Calculated properties

Within DFT-LDA, MnFe3B4 (Pmm2) is found to have a cell volume V of 60.53 Å³ and a number of formula units Z of 1. AgLi2AsTe4 (I-42m) was studied in r2SCAN meta-GGA, where its cell volume (Z = 2) equals 485.2 Å³. Within PET-OMat-S (machine-learned potential), Y3Mn4Ge4 (Immm) is found to have a unit-cell volume (Z = 2) of 399.6 Å³. Within r2SCAN+rVV10, Ca3CCl2 (Immm) is found to have a unit cell volume of 257.0 Å³ and a number of atoms in the cell of 12. LuMoFe (Imma) was studied in SevenNet-0 (machine-learned potential), where its volume of the conventional unit cell equals 211.2 Å³, its number of formula units Z equals 4 and its volume per atom equals 17.60 Å³. YScInN3 (Cm) was studied in PET-OMat-S (machine-learned potential), where its volume of the unit cell (Z = 4) equals 315.0 Å³ and its volume per atom equals 13.12 Å³. CsNb2AsSe2 (P-6m2) was studied in r2SCAN+rVV10, where its volume of the conventional unit cell equals 133.5 Å³ and its number of formula units Z equals 1. Within r2SCAN meta-GGA, TaRu5 (P-62m) is found to have a unit-cell volume (6 atoms) of 85.52 Å³. rhombohedral tungsten disulphide was studied in SevenNet-l3i5+D3(BJ) (machine-learned potential), where its unit cell volume (hexagonal axes) equals 155.9 Å³, its number of formula units Z equals 3 and its volume per atom equals 17.32 Å³. Within PET-OMat-S (machine-learned potential), manganese metal (R-3m) is found to have a conventional cell volume (hexagonal axes) of 96.80 Å³, a number of atoms in the cell of 9 and a volume per atom of 10.76 Å³. CsRbNb2N4 (F-43m) was studied in BEEF-vdW, where its unit-cell volume equals 712.4 Å³ and its number of atoms in the cell equals 32. NaLiBa2Bi2 (P-6m2) was studied in r2SCAN+rVV10, where its unit cell volume equals 207.8 Å³ and its number of formula units Z equals 1. Within DFT (PBE), calcium lanthanum sulphide (I-42d) is found to have a volume of the conventional unit cell (Z = 4) of 658.8 Å³. lutetium(III) chloride (R-3) was studied in DFT (PBE), where its cell volume (hexagonal axes, 24 atoms) equals 823.9 Å³ and its volume per atom equals 34.33 Å³. Within r2SCAN meta-GGA, Pd3Mg (Fmmm) is found to have a cell volume of 244.3 Å³ and a number of formula units Z of 4. Within DFT (PBEsol), Zn3In2 (R-3m) is found to have a unit cell volume (hexagonal axes, Z = 3) of 299.5 Å³ and a volume per atom of 19.97 Å³.